CaIr2GaAl (P4/nmm) was studied in r2SCAN+rVV10, where its calculated band-gap energy equals 0.00 eV.

Within HISS+SOC, AgLuS2 (R-3m) is found to have a calculated band-gap energy of 3.54 eV.

Within rVV10, C8H8Br4 (P21/c) (+2.25% biaxial strain in the (001) plane, other dimensions held) is found to have a calculated band-gap energy of 2.95 eV.

Within HSE06 hybrid DFT, Ta2WMoP4 (P3m1) is found to have a calculated band-gap energy of 0.00 eV.

PtNi2Zn (I-4m2) was studied in PBEsol+DMFT, where its calculated band-gap energy equals 0.00 eV.

α-stannous selenide (on the r2SCAN+rVV10 structure) was studied in QSGW with the vertex, where its calculated band-gap energy equals 1.39 eV. In experiments on it, the band gap is 0.9 eV (Pnma, indirect).

Within HSE06 hybrid DFT, NaCu(SO4)F (C2/c) is found to have a calculated band-gap energy of 4.36 eV.

Within DD-r2SCANH, InGaY2N4 (R3m) is found to have a calculated band-gap energy of 1.96 eV.

Within DFT (PBEsol), TaNbRu2Ni4 (Pmm2) is found to have a calculated band-gap energy of 0.00 eV.

B2 MgY (Pm-3m) was studied in DFT (PBEsol), where its calculated band-gap energy equals 0.00 eV.

ZnFe7N2 (I4/mmm) was studied in rev-vdW-DF2, where its calculated band-gap energy equals 0.00 eV.

Within HSE06 hybrid DFT, GeSb2Te4 (R3m) is found to have a calculated band-gap energy of 0.39 eV.

Sr2CaIn3Bi6 (C2/m) (+4.5% shear strain between [001] and [010]) was studied in DFT (PBEsol), where its calculated band-gap energy equals 0.00 eV.

Within PBE+D3, samarium orthochromite (Pnma) (remark: 4f levels left out) is found to have a calculated band-gap energy of 1.50 eV.

Within HSE06 hybrid DFT, W4Mn3 (R-3m) is found to have a calculated band-gap energy of 0.00 eV.

TiRh4Zn2Ge (P4/mmm) was studied in AM05, where its calculated band-gap energy equals 0.00 eV.